Computed values

formula; symmetry; system; method; result
zinc manganese selenide Zn₃MnSe₄; #215; temp. 600 K; r2SCAN meta-GGA; "frequency below which heat is carried (50%) 27 cm-1; frequency below which heat is carried (90%) 58 cm-1"
SnV4O12; C2; at 300 K; r2SCAN meta-GGA; frequency below which heat is carried (90%) 729 cm-1
HgAg₂GeTe₄; #82; temp. 300 K; r2SCAN+rVV10; "frequency below which heat is carried (50%) 24 cm-1; frequency below which heat is carried (90%) 79 cm-1"
BaBiO2I; Cmcm; at 300 K; r2SCAN meta-GGA; "frequency below which heat is carried (50%) 42 cm-1; frequency below which heat is carried (90%) 300 cm-1"
SrGe2O5; Cmce; at 600 K; r2SCAN meta-GGA; "frequency below which heat is carried (50%) 92 cm-1; frequency below which heat is carried (90%) 515 cm-1"
NaYSiO₄ (sodium yttrium orthosilicate); #62; temp. 300 K; r2SCAN meta-GGA; "frequency below which heat is carried (50%) 70 cm-1; frequency below which heat is carried (90%) 168 cm-1"
PdHgP₂O₇; #15; temp. 300 K; r2SCAN meta-GGA; frequency below which heat is carried (50%) 49 cm-1
defect chalcopyrite mercury thiogallate; -; temp. 600 K; r2SCAN meta-GGA; "frequency below which heat is carried (50%) 26 cm-1; frequency below which heat is carried (90%) 98 cm-1"
SrNi₃C₄O₁₂; #155; temp. 300 K; r2SCAN+U; "frequency below which heat is carried (50%) 72 cm-1; frequency below which heat is carried (90%) 189 cm-1"
Ni5Al3; Cmmm; at 300 K; r2SCAN meta-GGA; "frequency below which heat is carried (50%) 101 cm-1; frequency below which heat is carried (90%) 178 cm-1"
Y3CrO6; R-3; at 600 K; r2SCAN+U; "frequency below which heat is carried (50%) 67 cm-1; frequency below which heat is carried (90%) 168 cm-1"
Ba₂TeSe; #166; temp. 300 K; r2SCAN+rVV10; "frequency below which heat is carried (50%) 51 cm-1; frequency below which heat is carried (90%) 88 cm-1"
Li2TiF6; P42/mnm; at 300 K; r2SCAN meta-GGA; "frequency below which heat is carried (50%) 87 cm-1; frequency below which heat is carried (90%) 270 cm-1"
YSF (yttrium sulfide fluoride); #62; temp. 300 K; r2SCAN meta-GGA; "frequency below which heat is carried (50%) 59 cm-1; frequency below which heat is carried (90%) 192 cm-1"
ZnNi9O10; P-1; at 600 K; r2SCAN+U; "frequency below which heat is carried (50%) 84 cm-1; frequency below which heat is carried (90%) 252 cm-1"
Rb₃P₆N₁₁; #213; temp. 300 K; r2SCAN meta-GGA; "frequency below which heat is carried (50%) 56 cm-1; frequency below which heat is carried (90%) 474 cm-1"
CoMn₂O₄ (cobalt manganite); #141; temp. 300 K; r2SCAN+U; "frequency below which heat is carried (50%) 75 cm-1; frequency below which heat is carried (90%) 224 cm-1"
2H-molybdenum disulphide; -; temp. 600 K; r2SCAN+rVV10; "frequency below which heat is carried (50%) 112 cm-1; frequency below which heat is carried (90%) 172 cm-1"
zinc cobalt aluminum oxide Zn₃CoAl₈O₁₆; #115; temp. 600 K; r2SCAN+U; "frequency below which heat is carried (50%) 102 cm-1; frequency below which heat is carried (90%) 330 cm-1"
CuIn5Se8; F-43m; at 300 K; r2SCAN+rVV10; "frequency below which heat is carried (50%) 24 cm-1; frequency below which heat is carried (90%) 68 cm-1"
orthorhombic dinickel germanide; -; temp. 300 K; r2SCAN meta-GGA; "frequency below which heat is carried (50%) 66 cm-1; frequency below which heat is carried (90%) 185 cm-1"
magnesium zinc oxide MgZn₂O₃; #44; temp. 300 K; r2SCAN meta-GGA; "frequency below which heat is carried (50%) 75 cm-1; frequency below which heat is carried (90%) 172 cm-1"
La₂TeS₂; #71; temp. 300 K; r2SCAN+rVV10; "frequency below which heat is carried (50%) 59 cm-1; frequency below which heat is carried (90%) 208 cm-1"
MnBO3; C2/c; at 600 K; r2SCAN+U; "frequency below which heat is carried (50%) 137 cm-1; frequency below which heat is carried (90%) 303 cm-1"
ScCuBaTe₂Se; #63; temp. 300 K; r2SCAN+rVV10; "frequency below which heat is carried (50%) 41 cm-1; frequency below which heat is carried (90%) 111 cm-1"
perovskite potassium nickel trifluoride; #221; temp. 300 K; r2SCAN+U; "frequency below which heat is carried (50%) 101 cm-1; frequency below which heat is carried (90%) 253 cm-1"
VNICl₃; #2; temp. 300 K; r2SCAN+U+rVV10; "frequency below which heat is carried (50%) 31 cm-1; frequency below which heat is carried (90%) 79 cm-1"
YVSe4; P-1; at 300 K; r2SCAN+rVV10; "frequency below which heat is carried (50%) 25 cm-1; frequency below which heat is carried (90%) 76 cm-1"
IrSbSe₄; #12; temp. 300 K; r2SCAN+rVV10; "frequency below which heat is carried (50%) 59 cm-1; frequency below which heat is carried (90%) 114 cm-1"
hafnium niobium oxide HfNb₃O₆; #148; temp. 600 K; r2SCAN meta-GGA; "frequency below which heat is carried (50%) 49 cm-1; frequency below which heat is carried (90%) 107 cm-1"
strontium calcium phosphide Sr₂CaP₄; #43; temp. 300 K; r2SCAN+rVV10; "frequency below which heat is carried (50%) 43 cm-1; frequency below which heat is carried (90%) 102 cm-1"
barium ytterbium ruthenium oxide Ba₄YbRu₃O₁₂; #8; temp. 600 K; r2SCAN meta-GGA; "frequency below which heat is carried (50%) 52 cm-1; frequency below which heat is carried (90%) 194 cm-1"